Calculated properties

[r2SCAN+rVV10] In2S3 [R-3c]: density = 4.91 g/cm^3, energy relative to competing phases = 9 meV atom⁻¹, cohesive energy Ec = 3.67 eV atom⁻¹ [measured: In2S3 (I41/amd): cohesive energy = 3.45 eV per atom (heats of formation); In2S3 (β, I41/amd): density = 4.61 g/cm³]
[r2SCAN+rVV10] AlScIn₂O₆ [R3̄]: ΔEf = -2.67 eV atom⁻¹
[r2SCAN meta-GGA] ZnIr₂Ni [C2/m]: EFG Vzz (Ni) = -1.39 ×10²¹ V/m², Ni quadrupolar asymmetry parameter ηQ = 0.58, abs(CQ) for Ni = 5.43 MHz, highest zero-field quadrupole resonance frequency of the Ni nuclei = 2.86 MHz, EFG Vzz (Zn) = -5.67 ×10²¹ V/m², Zn quadrupolar asymmetry parameter ηQ = 0.30
[DFT (PBEsol)] TlZr₄C₃ [P6₃/mmc]: volume = 15.4 Å³ per atom
[r2SCAN meta-GGA] Ag₃Pd₃Sc₂ [Pmmm]: shear modulus G = 19 GPa, modulus of elasticity = 54 GPa
[r2SCAN meta-GGA] Al₅Cu₄Pd [P4/mmm]: elastic modulus c11 = 152 GPa, elastic modulus c12 = 123 GPa, elastic modulus c13 = 130 GPa, elastic modulus c33 = 203 GPa, elastic modulus c44 = 109 GPa, elastic modulus c66 = 51.6 GPa
[r2SCAN meta-GGA] IrTi₂Ba₄O₁₀ [Cmce]: density = 6.53 g/cm^3
[r2SCAN+rVV10] rock salt terbium monotelluride: shear modulus G = 26.4 GPa, modulus of elasticity = 70.5 GPa, Poisson ratio (ν) = 0.34, density = 8.24 g/cm^3, bulk modulus B = 71.7 GPa, universal anisotropy = 9.5